Simulation summary

Sc6Al2NO in Fm-3m, No. 225 by HSEsol → computed band gap 0.00 eV
CsMgAlH6 in Imma, No. 74 by DFT-r2SCAN → energy above hull 0.0 meV/atom, cohesive energy 2.52 eV/atom, density 2.77 g/cm³
Ca3Cr3(PO4)4 in P-1, No. 2 by r2SCAN+U → elastic constant (C11) 181 GPa, elastic constant (C12) 46.6 GPa, elastic constant (C13) 46.9 GPa, elastic constant (C22) 117 GPa, elastic constant (C23) 53.4 GPa, elastic constant (C33) 128 GPa
Y2MgMnO6 in P21/c, No. 14 by r2SCAN+U → vibrational free energy (50 K) 69 meV/atom, vibrational free energy (100 K) 68 meV/atom, vibrational free energy (200 K) 61 meV/atom, vibrational free energy (298 K) 48 meV/atom, vibrational free energy (600 K) -31 meV/atom, vibrational free energy (1000 K) -190 meV/atom
In2SnTe in I-42d by r2SCAN + spin-orbit coupling (remark: The undoped crystal's own electrons and holes change the coefficient by 10 μV/K or more up to 10¹⁹ per cm³ at 300 K, up to 10¹⁹ at 600 K and up to 10²⁰ at 900 K, and the second set's often at heavier doping and lower temperature too. Those values, of which some even have their sign reversed, hang on the gap, and on giving electrons and holes the same relaxation time. r2SCAN usually makes a gap too narrow. HSE06 gives these bands a gap of 0.19 eV) → undoped conductivity over relaxation time (a, 300 K) 0.37 ×10¹⁸ per Ω m s, undoped conductivity over relaxation time (a, 600 K) 0.96 ×10¹⁸ per Ω m s, undoped conductivity over relaxation time (a, 900 K) 1.9 ×10¹⁸ per Ω m s, undoped conductivity over relaxation time (c, 300 K) 0.39 ×10¹⁸ per Ω m s, undoped conductivity over relaxation time (c, 600 K) 1.0 ×10¹⁸ per Ω m s, undoped conductivity over relaxation time (c, 900 K) 2.0 ×10¹⁸ per Ω m s
MgBeSn2As4 in I-4, No. 82, p-type carriers by r2SCAN + spin-orbit coupling (remark: The undoped crystal's own electrons and holes change the coefficient by 10 μV/K or more up to 10¹⁸ per cm³ at 900 K, and the second set's often at heavier doping and lower temperature too. Those values hang on the gap, and on giving electrons and holes the same relaxation time. r2SCAN usually makes a gap too narrow. HSE06 gives these bands a gap of 1.20 eV) → highest power factor over relaxation time (with a coefficient of at least 100 microvolt per K, 300 K) 7.0 ×10¹⁰ W/(m K² s), highest power factor over relaxation time (with a coefficient of at least 100 microvolt per K, 600 K) 29 ×10¹⁰ W/(m K² s)
Mn2HfS4 in P4122, No. 91 by DFT-r2SCAN → bulk modulus 72 GPa
PdTiF6 in R-3, No. 148, at 300 K by DFT-r2SCAN → frequency below which heat is carried in 100 nm grains (50%) 57 cm-1, frequency below which heat is carried in 100 nm grains (90%) 153 cm-1
Ti8N5 in R-3m, No. 166 by r2SCAN, harmonic → lowest optical phonon at Γ (negative if imaginary) by r2SCAN 225 cm⁻¹, highest phonon at Γ without the LO shift by r2SCAN 644 cm⁻¹, lowest phonon among the waves that double the cell (negative if imaginary) by r2SCAN 85 cm⁻¹, most imaginary phonon (negative, or 0 if there is none) by r2SCAN 0 cm⁻¹, top of the phonon spectrum by r2SCAN 644 cm⁻¹, mean phonon frequency by r2SCAN 376 cm⁻¹
SrAuSb in P-6m2, +1.6% uniaxial strain along [11-20], other dimensions held by MACE-MPA-0 (machine-learned potential) (remark: without LO-TO splitting) → highest zone-center phonon 136 cm⁻¹
1:2 ordered perovskite Ba3NiNb2O9, neutral barium vacancy, site 2d at 1/3 2/3 0.34, Ba-rich by r2SCAN+U → formation energy 9.67 eV
LaYFe2CSi2 in Cm, No. 8 by HSE12 → density of states within about 0.2 eV of the Fermi level 0.225 states/eV per atom
Cr2RhIr in Cmmm by DFT-r2SCAN → interband ε2 (0.5 eV) 59, interband ε2 (0.75 eV) 70, interband ε2 (1 eV) 61, interband ε2 (1.25 eV) 46, interband ε2 (1.5 eV) 40, interband ε2 (2 eV) 24
ScSeS in P21/c by DFT-r2SCAN → magnetic moment 0.00 μB per atom
Ca2Pt2GaSn3 in Cm, No. 8, at 1.5 GPa by DFT-r2SCAN → density of states within about 0.2 eV of the Fermi level 0.287 states/eV per atom
Fm-3m Ir(111) on P6/mmm NbB2(0001) by r2SCAN+rVV10 → work of separation 6.30 J/m², shortest distance across 2.52 Å, contact potential 1.02 eV